When CeRhCd2In3 intermetallic in P-4m2 is calculated with MACE-MPA-0 (machine-learned potential), the unit-cell volume is 169.5 Å³ and the number of atoms in the cell is 7.
We ran DFT-LDA on BN in Fm-3m and found that its unit-cell volume (8 atoms) is 41.54 Å³.
We ran MACE-MPA-0 (machine-learned potential) on LuAlS3 in C2/m and found that its unit-cell volume (Z = 4) is 420.1 Å³ and its volume per atom is 21.00 Å³.
We ran optB88-vdW on palladium niobium selenide (Pd3Nb2Se8) in Pbam and found that its unit-cell volume is 609.0 Å³ and its number of formula units Z is 2.
When scandium indium nitride (ScInN2) in P-4m2 is calculated with PET-MAD-S 1.6 (machine-learned potential), the unit-cell volume is 60.47 Å³ and the number of formula units Z is 1.
When MgDyAlPb2 intermetallic in P3m1 is calculated with N12, the unit-cell volume (Z = 1) is 138.1 Å³ and the volume per atom is 27.61 Å³.
We ran r²SCAN on barium bismuth protactinium oxide (Ba24Bi15PaO64) in R3m and found that its unit-cell volume (hexagonal axes) is 5813 Å³, its number of formula units Z is 3 and its volume per atom is 18.63 Å³.
When TaBeB4 in P6/mmm is calculated with GGA-PBE, the unit-cell volume (6 atoms) is 50.16 Å³ and the volume per atom is 8.360 Å³.
When CoTeO in P4/nmm is calculated with r²SCAN, the unit-cell volume (Z = 2) is 106.4 Å³.
We ran vdW-DF3-opt2 on TiZn2 intermetallic in P-3m1 and found that its unit-cell volume is 87.54 Å³ and its number of atoms in the cell is 6.
When Pd3Zn4 intermetallic in Immm is calculated with r2SCAN+rVV10, the unit-cell volume (Z = 2) is 192.1 Å³.
We ran SCAN on CaB2PtO6 in R-3 and found that its unit-cell volume (hexagonal axes, Z = 3) is 318.3 Å³.